With r2SCAN, we obtain for Fe3Ni2Rh3 (space group Immm) a total spin moment per formula unit of 14.46 μB. Calculations on tetragonal AsCaPd (space group I4₁md) with PBEsol yield a total spin moment per formula unit of 0.00 μB. Calculations on LaScO3 (space group R-3c) with r2SCAN+U yield a total spin moment per formula unit of 0.00 μB. With revPBE, we obtain for hexagonal AgRu (space group P6̄m2) (remark: another spin order may be lower) a total spin moment per formula unit of 1.13 μB. Calculations on hexagonal EuHgPb (space group P6₃mc) with HISS (remark: other calculations of this phase find no net moment) yield a total spin moment per formula unit of 7.02 μB. With r2SCAN, we obtain for U2TiC2 (space group Cmcm) a total spin moment per formula unit of 0.00 μB. With r2SCAN, we obtain for orthorhombic CuF₆Sr₂ (space group Cmce) a total spin moment per formula unit of 1.00 μB. Calculations on monoclinic Bi₂F₈Ni (space group C2/m) with rVV10 (remark: not the ground state) yield a total spin moment per formula unit of 2.00 μB. With r2SCAN+rVV10, we obtain for orthorhombic Gd₂PbRh₂ (space group Cmmm) (remark: the magnetic order is undecided) a total spin moment per formula unit of 0.00 μB. With r2SCAN, we obtain for orthorhombic Ga₄HoNi (space group Cmcm) (remark: 4f moments left out) a total spin moment per formula unit of 0.00 μB. With LDA, we obtain for Heusler Au₂CeIn a total spin moment per formula unit of 0.31 μB. Calculations on rhombohedral Ba₃Cl₁₃KPb₃ (space group R3) with r2SCAN yield a total spin moment per formula unit of 0.00 μB. Calculations on monoclinic AlMn₂Sb (space group P2₁) with PBEsol (remark: another spin order may be lower) yield a total spin moment per formula unit of 4.17 μB. With r2SCAN, we obtain for triclinic CuLiNaO₈W₂ (space group P1) (remark: another spin order may be lower) a total spin moment per formula unit of 1.00 μB. With r2SCAN+U, we obtain for tetragonal FeIrO₄ (space group I4₁md) a total spin moment per formula unit of 0.00 μB. With r2SCAN, we obtain for tetragonal Al₂CoZn₂ (space group I4/mmm) (remark: the magnetic order is undecided) a total spin moment per formula unit of 0.39 μB. With r2SCAN+rVV10, we obtain for cubic BiMg₃N (space group Pm3̄m) a total spin moment per formula unit of 0.00 μB. With r2SCAN, we obtain for Ca3SiSe5 (space group P21) a total spin moment per formula unit of 0.00 μB. Calculations on Nb5CrN6 (space group C2/m) with HSE06 (remark: not the ground state) yield a total spin moment per formula unit of 2.97 μB. Calculations on monoclinic FO₃SbSe (space group P2₁/m) with r2SCAN+D4 yield a total spin moment per formula unit of 0.00 μB. With r2SCAN, we obtain for thallium indium sulfide-III a total spin moment per formula unit of 0.00 μB. With LDA, we obtain for HfTiNbVO8 (space group Pm) (remark: another spin order may be lower) a total spin moment per formula unit of 1.96 μB. Calculations on Tl2YbP2S7 (space group C2/m) with r2SCAN+rVV10 yield a total spin moment per formula unit of 0.00 μB. With r2SCAN, we obtain for Cu15VMo8O32 (space group P1) (remark: the magnetic order is undecided) a total spin moment per formula unit of 2.00 μB.